{"formula": "YPd₂O₄", "sg": "I4₁/a", "xc": "r²SCAN", "vibrational entropy (50 K) [J/(mol K)]": 8.4, "vibrational entropy (100 K) [J/(mol K)]": 33.6, "vibrational entropy (200 K) [J/(mol K)]": 88.9, "vibrational entropy (298 K) [J/(mol K)]": 137.2, "vibrational entropy (600 K) [J/(mol K)]": 242.9, "vibrational entropy (1000 K) [J/(mol K)]": 328.3}
{"formula": "Ti8NbBi2", "sg": "C2/m", "xc": "r²SCAN", "energy above hull [meV/atom]": 0.0, "cohesive energy [eV/atom]": 4.55, "states at Fermi level [per eV per atom]": 0.44, "unenhanced Sommerfeld coefficient [mJ/(mol K²)]": 11.3, "density [g/cm³]": 7.21, "formation energy with spin-orbit coupling [eV/atom]": -0.122}
{"formula": "Ca4Cu3Au", "sg": "Pmm2", "xc": "r²SCAN", "energy above hull [meV/atom]": 15, "cohesive energy [eV/atom]": 3.23, "states at Fermi level [per eV per atom]": 0.53, "unenhanced Sommerfeld coefficient [mJ/(mol K²)]": 10.08, "density [g/cm³]": 4.72, "formation energy with spin-orbit coupling [eV/atom]": -0.303}
{"formula": "AgCuAl₂S₄", "sg": "I4̄", "xc": "r2SCAN, quasi-harmonic to first order, at constant pressure, with the electrons' part, if any", "heat capacity at constant pressure at 300 K by r2SCAN [J/(mol K)]": 176.0}
{"formula": "stranskiite (CuZn₂(AsO₄)₂)", "xc": "r²SCAN", "vibrational entropy (50 K) [J/(mol K)]": 18, "vibrational entropy (100 K) [J/(mol K)]": 69, "vibrational entropy (200 K) [J/(mol K)]": 173, "vibrational entropy (298 K) [J/(mol K)]": 259, "vibrational entropy (600 K) [J/(mol K)]": 448, "vibrational entropy (1000 K) [J/(mol K)]": 604}
{"formula": "Mn2MoN", "sg": "R3m", "case": "+2% biaxial strain in the (11-20) plane, other dimensions held", "xc": "PBEsol+DMFT", "electronic heat capacity coefficient γ [mJ/(mol K²)]": 29.424}
{"formula": "Sc₄SnSe₃", "sg": "I4/mmm", "xc": "r²SCAN", "energy above hull [meV/atom]": 50, "cohesive energy [eV/atom]": 4.90, "states at Fermi level [per eV per atom]": 0.44, "unenhanced Sommerfeld coefficient [mJ/(mol K²)]": 8.24, "density [g/cm³]": 5.11, "formation energy with spin-orbit coupling [eV/atom]": -1.529}
{"formula": "AlTa₃S₆", "sg": "P6₃/mcm", "xc": "r²SCAN", "energy above hull [meV/atom]": 0.0, "cohesive energy [eV/atom]": 5.77, "states at Fermi level [per eV per atom]": 0.03, "unenhanced Sommerfeld coefficient [mJ/(mol K²)]": 0.7, "density [g/cm³]": 7.28, "formation energy with spin-orbit coupling [eV/atom]": -1.246}
{"formula": "zinc metasilicate ilmenite (ZnSiO3)", "measured": "ZnSiO3 (monoclinic, C2/c): heat capacity = 84.8 J/(mol K) (298 K)", "xc": "r²SCAN", "isochoric heat capacity (50 K) [J/(mol K)]": 7.5, "isochoric heat capacity (100 K) [J/(mol K)]": 25.5, "isochoric heat capacity (200 K) [J/(mol K)]": 59.0, "isochoric heat capacity (298 K) [J/(mol K)]": 82.5, "isochoric heat capacity (600 K) [J/(mol K)]": 110.5, "isochoric heat capacity (1000 K) [J/(mol K)]": 119.5}
{"formula": "Zr₂PdZn₂", "sg": "P4/mbm", "xc": "r²SCAN", "energy above hull [meV/atom]": 66, "cohesive energy [eV/atom]": 4.12, "states at Fermi level [per eV per atom]": 0.70, "unenhanced Sommerfeld coefficient [mJ/(mol K²)]": 8.25, "density [g/cm³]": 7.88}
{"formula": "Sc₃Pd₂Au", "sg": "P4/mmm", "xc": "PBEsol+DMFT", "electronic heat capacity coefficient γ [mJ/(mol K²)]": 10.236}
{"formula": "Rh₃NiAl₂", "sg": "P4/mmm", "xc": "PBEsol+DMFT", "electronic heat capacity coefficient γ [mJ/(mol K²)]": 36.018}
{"formula": "BaCo₂Ga₅", "sg": "Immm", "xc": "r²SCAN", "energy above hull [meV/atom]": 74, "cohesive energy [eV/atom]": 3.50, "states at Fermi level [per eV per atom]": 0.48, "unenhanced Sommerfeld coefficient [mJ/(mol K²)]": 9.04, "density [g/cm³]": 6.73}
{"formula": "Co5Al", "sg": "P-62m", "case": "+2% biaxial strain in the (0001) plane", "xc": "PBEsol+DMFT", "electronic heat capacity coefficient γ [mJ/(mol K²)]": 62.64}
{"formula": "ScCu₃O₆", "sg": "Cmmm", "case": "uniaxial strain ε = -1.5% along [010]", "xc": "PBEsol+DMFT", "electronic heat capacity coefficient γ [mJ/(mol K²)]": 26.62}
{"formula": "TiCrAl₆", "sg": "P4/mmm", "xc": "r²SCAN", "energy above hull [meV/atom]": 9, "cohesive energy [eV/atom]": 4.03, "states at Fermi level [per eV per atom]": 0.35, "unenhanced Sommerfeld coefficient [mJ/(mol K²)]": 6.64, "density [g/cm³]": 3.59}